Calculations on FeZn$_{2}$Al$_{6}$ in P-62m with PET-OMat-S (machine-learned potential) yield an E$_{f}$ of -0.12 eV/atom.

With r2SCAN, we obtain for Ag2CdGeTe4 in I-4m2 an E$_{f}$ of -0.10 eV/atom.